YWN3 (space group C2/c) | DFT-r2SCAN | average volume per atom: 15 Å^3/atom
trigonal molybdenum sulfide selenide (space group P-3m1) | r2SCAN+D4 | average volume per atom: 20 Å^3/atom
tetragonal Co2 Hf1 Sc1 (space group P4/mmm) | DFT-r2SCAN | average volume per atom: 16 Å^3/atom
cubic Al12 Ir1 Y4 (space group Im-3m) | DFT-r2SCAN | average volume per atom: 19 Å^3/atom